triclinic (O₂)Sb(Cl₂)F₆ (space group No. 2) by r2SCAN+rVV10 -> elastic stiffness constant C45 -1.2 GPa, elastic stiffness constant C46 0.3 GPa, elastic stiffness constant C56 3.7 GPa
triclinic C₁₂H₁₂Br₂Cl₂CuN₂ (space group No. 2) by HSE06 -> theoretical electronic band gap 2.88 eV
hexagonal ZrV₆P₄ (space group No. 187) by r2SCAN -> net spin moment 0.21 μB/atom
trigonal SrMg₂Sb₂ (space group No. 164) by r2SCAN with spin–orbit coupling (remark: The undoped crystal's own electrons and holes change the coefficient by 10 μV/K or more up to 10¹⁸ per cm³ at 900 K, and the second set's often at heavier doping and lower temperature too. Those values hang on the gap, and on giving electrons and holes the same relaxation time. r2SCAN usually makes a gap too narrow. HSE06 gives these bands a gap of 1.27 eV) -> Seebeck coefficient S_a of the undoped material at 600 K -400 μV K⁻¹, Seebeck coefficient S_a of the undoped material at 900 K -318 μV K⁻¹, thermopower S (undoped, c direction, 600 K) 585 μV K⁻¹, thermopower S (undoped, c direction, 900 K) 398 μV K⁻¹
orthorhombic V₁₂FeGa₃ (space group No. 47) by r2SCAN -> intraband plasma frequency 2.53 eV, Fermi-surface rms average of v_F 1.75 ×10⁵ m/s, ρ_0 × λ 15.0 ×10⁻¹⁶ Ω m², minimum plasma frequency 2.34 eV, largest principal value of ω_p 2.84 eV, ρ_0λ along the best axis 12.3 ×10⁻¹⁶ Ω m²
K2Ni2ZrS4 (space group P-1) by HSE06 -> theoretical electronic band gap 0.71 eV
Hf3Ti2Al4 (space group C2/m) by r2SCAN -> K_0 118 GPa
orthorhombic Sr₂CuO₃ (distrontium copper trioxide) (space group No. 71), +2% [001] uniaxial strain, lateral dimensions fixed by PET-MAD-S 1.6 (machine-learned potential) -> softest optical mode frequency at q = 0 (negative if unstable) 116.8 1/cm